Compound, Space group, Method, Result
GeH₃K, R3m, GGA-PBEsol, "conventional cell volume (hexagonal axes, 15 atoms) 237.4 Å³"
Mo3B, Cmcm, GGA-PBE, cell volume (Z = 4) 212.2 Å³; volume per atom 13.26 Å³
Ti2SnSe6, P-3m1, r2SCAN+D3(BJ), volume of the unit cell 211.0 Å³; number of atoms in the cell 9; volume per atom 23.45 Å³
BiCdSe2I, C2/m, r2SCAN+rVV10, unit cell volume (Z = 4) 582.6 Å³; volume per atom 29.13 Å³
ε-CoSi, -, r²SCAN, unit-cell volume 84.24 Å³; number of formula units Z 4
F₅KNaNbO, P4/nmm, r²SCAN, unit cell volume 298.3 Å³; number of formula units Z 2
Mg₃S₂Se, P3̄m1, MACE-MPA-0 (machine-learned potential), volume of the unit cell (6 atoms) 112.4 Å³
YAl₇N₈ (yttrium aluminum nitride), Cm, HSE, unit cell volume (Z = 2) 359.7 Å³
Cl₆KTeTl, I4̄m2, DFT-LDA, cell volume V 465.3 Å³; number of atoms in the cell 18; volume per atom 25.85 Å³
BrF₆Na, R3̄m, PET-MAD-S 1.6 (machine-learned potential), "cell volume (hexagonal axes, 24 atoms) 360.4 Å³; volume per atom 15.02 Å³"
Ba4CoCuO6, C2/m, r²SCAN, cell volume (24 atoms) 418.4 Å³
BHO₂, Cc, r2SCAN+rVV10, volume of the unit cell 107.8 Å³; number of formula units Z 4